First-principles data

We ran DFT-r2SCAN on YB6 (yttrium hexaboride) (No. 123) and found that its magnetic moment is 0.00 μB per atom.
We ran r²SCAN+U on VNiNaF6 (No. 146) and found that its magnetic moment is 0.00 μB per atom.
We ran DFT-PBE on BaIrP (P213) and found that its magnetic moment is 0.00 μB per atom.
We ran DFT-r2SCAN on Ga2Rh3Na (No. 191) and found that its magnetic moment is 0.00 μB per atom.